Computed values

[rev-vdW-DF2] Bi3Se4 (space group R-3m): magnetic moment = 0.00 μB per formula unit
[r2SCAN+rVV10] NbVO4F2 (space group P21): total magnetic moment per formula unit = 0.00 μB
[r2SCAN] Ag7O6 (space group R-3m): magnetic moment per formula unit = 0.00 μB
[r2SCAN] Cr2O3 (space group R-3c): net moment per formula unit = 0.00 μB
[vdW-DF-cx] MgCrF6 (space group R-3): magnetic moment per formula unit = 2.0 μB
[r2SCAN] Nb2EuK2O7 (space group I4/mmm): magnetic moment = 0.00 μB/formula unit
[r2SCAN] RbCO (space group I4/mmm): magnetic moment per formula unit = 0.00 μB
[r2SCAN] RhGaO3 (space group C2/m): magnetic moment per formula unit = 0.00 μB
[HSE06] TiCr2MnSe6 (space group R3): total magnetic moment per formula unit = 1.0 μB
[HSE06+D3] AlScAs2 (space group P3m1): total magnetic moment = 0.00 μB per formula unit
[PBEsol] Cu10NiCo (space group C2/m) (remark: another spin order may be lower): total spin moment = 1.27 μB/formula unit
[PBEsol+SOC] Co5MnSb (space group P4/mmm) (remark: doubtful: the cells may be in different spin or electronic states, so their differences needn't come from the stated change): magnetic moment = 0.11 μB/formula unit
[HSE06] NiCa4Se5 (space group R-3m) (remark: another spin order may be lower): net magnetic moment = 2.0 μB per formula unit
[r2SCAN+D4] P2Br2Cl5 (space group R3): net magnetic moment per f.u. = 0.00 μ_B
[r2SCAN] PuBa2O3N (space group Immm): magnetic moment = 0.00 μB per formula unit
[HSE06] Tl2HgSnS4 (space group I-42m): magnetic moment = 0.00 μB/formula unit
[r2SCAN+rVV10] PtZnTe2Br2 (space group P3m1): net moment per formula unit = 0.00 μB
[r2SCAN] Sc5Ge4 (space group Pnma): net moment per formula unit = 0.00 μB
[r2SCAN] TaO2 (space group I41/a): net moment = 0.00 μB/formula unit
[r2SCAN] Rh2PaLu (space group P21/c): total spin moment per formula unit = 0.00 μB
[r2SCAN] Ti2Sc2O5Se2 (space group I4/mmm): net magnetic moment = 0.00 μB/formula unit
[r2SCAN+U] PuNaRb2Cl6 (space group P21/c): magnetic moment = 5.0 μB/formula unit
[r2SCAN] FeCo3 (space group R-3m) (remark: another spin order may be lower): net magnetic moment = 8.23 μB per formula unit
[r2SCAN] Nb3HfO6 (space group R-3): magnetic moment = 0.00 μB/formula unit
[BEEF-vdW] InPtTi (space group P-62m): net magnetisation = 0.44 μB per formula unit
[HSE06] AuBiLi2O4 (space group I4/mcm): net magnetic moment = 0.00 μB/formula unit
[r2SCAN+rVV10] Hf20CsC16Sb8 (space group P-3m1): total spin moment = 0.00 μB/formula unit
[HSE06] MgBeAlF7 (space group Cmce): magnetic moment per formula unit = 0.00 μB
[r2SCAN] CrVGeC (space group P-3m1): net moment = 0.00 μB/formula unit
[PBEsol] Ni5Ir (space group P-62m): net magnetic moment per f.u. = 3.85 μ_B
[r2SCAN] CsFe2S3 (space group Cmcm): magnetic moment = 0.00 μB per formula unit
[r2SCAN+U] CrFeLa2O6 (space group P21/c): total magnetic moment per formula unit = 0.00 μB